PtBiSb [Pca21, orthorhombic] / r2SCAN+rVV10 / density 12.10 g/cm³ / energy above competing phases 11 meV/atom / cohesive energy 4.21 eV/atom / states at Fermi level 0.18 per eV per atom
CaCu2Ge2 [I4/mmm, tetragonal] / DFT-r2SCAN / density 6.02 g/cm³ / cohesive energy 3.94 eV/atom / states at Fermi level 0.296 per eV per atom